DFT results

tetragonal BaAl2Te4 [No. 125] by derived from HSE06, and from the study of doping limits (r2SCAN+rVV10, against HSE06's band edges) => energy difference between the n-type and p-type doping limits 2.29 eV
WMo5 [C2/m] by DFT (r2SCAN) => ρλ product along the least favorable axis 7.12 ×10⁻¹⁶ Ω m²
monoclinic Cs2ZnTeS [No. 11] by hybrid DFT (HSE06) => calculated electronic band gap 2.59 eV
rhombohedral Sr3Ca3SnS8 [No. 166], electrons by HSE06 + spin-orbit coupling => thermopower at 900 K for a doping level of 1e+18 cm⁻³ -516 μV/K, thermopower at 900 K for a doping level of 1e+19 cm⁻³ -320 μV/K, thermopower at 900 K for a doping level of 1e+20 cm⁻³ -143 μV/K
rhombohedral V2Pd2C [No. 166] by DFT (r2SCAN) => unit cell dimension a 2.854 Å, c-axis length 26.27 Å, density 8.780 g/cm³, mean NN distance 2.265 Å
tetragonal Nb4VSi3 [No. 140] by DFT (r2SCAN) => EFG V_zz (Nb) -1.56 ×10²¹ V/m², η_Q(Nb) 0.78, Nb quadrupolar coupling constant C_Q (absolute value) 12.1 MHz, maximum niobium nuclear quadrupole resonance (NQR) frequency 1.91 MHz, EFG V_zz (V) -4.29 ×10²¹ V/m², η_Q(V) 0.00
tetragonal Y2ZrGa2 [No. 127] by DFT (r2SCAN) => modulus of rigidity (G) 47.3 GPa, Young's modulus of elasticity 118 GPa, transverse contraction ratio 0.25, density 5.74 g/cm³, bulk modulus −V(∂P/∂V) 77.8 GPa, universal anisotropy index A^U 0.39
monoclinic Ba2ZnO3 [No. 15] by DFT (r2SCAN) => Zn quadrupolar coupling constant C_Q (absolute value) 55.4 MHz, maximum zinc nuclear quadrupole resonance (NQR) frequency 16.5 MHz
KNiPuBr6 [P-31c] by r2SCAN+U => occupied Pu 5f band center relative to the valence band maximum -0.60 eV, Br 4p orbital occupancy per atom 5.4, occupied Br 4p band center relative to the valence band maximum -2.08 eV
tetragonal FeGaAl [No. 107] by DFT (r2SCAN) => EFG V_zz (Fe) -3.21 ×10²¹ V/m², η_Q(Fe) 0.07, EFG V_zz (Ga) -3.07 ×10²¹ V/m², η_Q(Ga) 0.17, Ga quadrupolar coupling constant C_Q (absolute value) 12.7 MHz, maximum gallium nuclear quadrupole resonance (NQR) frequency 6.38 MHz
CaAl2S4 [Pnma], at 600 K by DFT (r2SCAN) => third- to second-order force ratio F_3/F_2 in percent at classical thermal displacements 24, percentage contribution of four-phonon processes to the scattering of heat-carrying phonons 9, percentage of lattice thermal conductivity from wave-like tunnelling 24
hexagonal ordered W0.75Mo0.25S2 [No. 187] by r2SCAN+rVV10 => α_V/3 at room temperature 7.0 10⁻⁶/K, mean coefficient of linear thermal expansion from 300 to 1000 K 7.6 10⁻⁶/K, direction-averaged linear thermal expansivity at room temperature from a full quasi-harmonic calculation 7.3 10⁻⁶/K, Grüneisen parameter γ at room temperature 0.43, thermal pressure coefficient at room temperature 0.83 MPa/K, relative volume increase due to zero-point motion 0.38 % of volume